DFT results

* monoclinic TlCuZrTe3 (P2_1/m, no. 11): HSE06 calculated bandgap energy 0.65 eV
* rhombohedral Pb3CdSe2Te2 (R3m, no. 160), sheared by +0.75% between the [11-20] and [1-100] axes: PBEsol calculated bandgap energy 0.47 eV